Calculated properties

[DFT (r2SCAN)] Si2CGe (space group No. 156): density of states within about 0.2 eV of the Fermi level = 0.184 states/eV per atom, mean Fermi velocity = 4.733 10⁵ m/s, Drude plasma energy (mean over directions) = 2.791 eV, Drude plasma energy (in the basal plane) = 3.132 eV, Drude plasma energy (along c) = 1.939 eV, resistivity times mean free path, ρλ (mean over directions) = 32.31 10⁻¹⁶ Ω m²
[DFT (LDA)] VTe2 (space group No. 164): density of states within about 0.2 eV of the Fermi level = 0.844 states/eV per atom, mean Fermi velocity = 3.039 10⁵ m/s, largest spin moment on one atom = 0.002 μB, spin polarisation near the Fermi level = 5.08 %
[AM05] Cu2CdSnSeTe3 (space group No. 8), ε = +3% along [010], all other strain components zero: density of states within about 0.2 eV of the Fermi level = 0.054 states/eV per atom
[rMS-RPBEl] BaAu2Al2 (space group No. 129), at 0.5 GPa: density of states within about 0.2 eV of the Fermi level = 0.592 states/eV per atom
[OFR2] ZrRuAu2 (space group No. 123): density of states within about 0.2 eV of the Fermi level = 0.178 states/eV per atom, mean Fermi velocity = 3.948 10⁵ m/s
[DFT (LDA)] La2AlGe (space group No. 38): density of states within about 0.2 eV of the Fermi level = 0.968 states/eV per atom, mean Fermi velocity = 2.502 10⁵ m/s
[LAK] Zr2MoAg (space group No. 123): density of states within about 0.2 eV of the Fermi level = 0.790 states/eV per atom, mean Fermi velocity = 4.048 10⁵ m/s
[TM] VCrP (space group No. 189): density of states within about 0.2 eV of the Fermi level = 0.899 states/eV per atom
[SOGGA11] Ti3MoN4 (space group No. 187): density of states within about 0.2 eV of the Fermi level = 0.695 states/eV per atom
[rev-vdW-DF2] Ge3Se4 (space group No. 12), biaxially strained by +1.6% in the (010) plane: density of states within about 0.2 eV of the Fermi level = 0.374 states/eV per atom
[DFT (PBEsol)] MoMnFeZn (space group No. 216), biaxially strained by -1.5% in the (001) plane: density of states within about 0.2 eV of the Fermi level = 0.944 states/eV per atom, mean Fermi velocity = 1.836 10⁵ m/s, spin polarisation near the Fermi level = -75.64 %, largest spin moment on one atom = 0.697 μB, magnetocrystalline anisotropy (positive for an easy axis) = 0.012 meV/atom, magnetocrystalline anisotropy per volume (positive for an easy axis) = 0.161 MJ/m³
[hybrid DFT (HSE06)] delafossite PtCoO2, (10-10) biaxial strain, ε∥ = +3%, ε⊥ = 0: density of states within about 0.2 eV of the Fermi level = 0.065 states/eV per atom, energy relative to the unstrained cell = 37.66 meV/atom, mean in-plane stress, positive in tension = 18.48 GPa
[HSE12s] Mg6Pd2AlGa (space group No. 25), uniaxially strained by -0.5% along [010]: density of states within about 0.2 eV of the Fermi level = 0.316 states/eV per atom, uniaxial stress, positive in tension = -0.399 GPa
[hybrid DFT (HSE06)] fcc Au: density of states within about 0.2 eV of the Fermi level = 0.231 states/eV per atom, mean Fermi velocity = 16.60 10⁵ m/s
[DFT (PBEsol)] ordered Mo0.25W0.75 (space group No. 71), biaxially strained by -2% in the (010) plane: density of states within about 0.2 eV of the Fermi level = 0.491 states/eV per atom, mean Fermi velocity = 7.481 10⁵ m/s, energy relative to the unstrained cell = 22.77 meV/atom, mean in-plane stress, positive in tension = -12.21 GPa
[DFT (r2SCAN)] Ti2Pb (space group No. 63): density of states within about 0.2 eV of the Fermi level = 1.160 states/eV per atom